First-principles data

monoclinic Ba2UO5 (C2/c, No. 15), temperature: 600 by Boltzmann equation in PET-OMat, on a structure that the potential relaxed and DFT didn't -> mean phonon thermal conductivity κ_ph at 600 K from the Peierls-Boltzmann equation with a learned interatomic potential 1.60 W/m·K, lattice thermal conductivity (LTC) along the highest-LTC direction, MLFF-based BTE, 600 K 1.72 W/m·K, smallest principal value of the MLIP-based BTE lattice thermal conductivity tensor at 600 K 1.50 W/m·K, MLIP-based Boltzmann-transport lattice thermal conductivity anisotropy (highest/lowest direction) at 600 K 1.14, average lattice thermal conductivity without isotope scattering at 600 K from the Boltzmann transport equation with a machine-learned interatomic potential 1.60 W/m·K, MLIP-BTE average phonon linewidth normalized by frequency at 600 K 8.00 %